We ran r²SCAN on Nb2NiRuSn2 (I-42d, #122) (remark: signs depend on the cell's orientation) and found that its piezoelectric strain constant d14 is 15.9 pC/N and its piezoelectric strain constant d36 is 16.5 pC/N. When Sr2ZnSb2 (Cmc21, #36) is calculated with r²SCAN+rVV10 and r²SCAN (remark: signs depend on the cell's orientation), the piezoelectric strain constant d15 is -1.5 pC/N, the piezoelectric strain constant d24 is -14.4 pC/N, the piezoelectric strain constant d31 is -7.2 pC/N, the piezoelectric strain constant d32 is -22.3 pC/N and the piezoelectric strain constant d33 is 41.4 pC/N.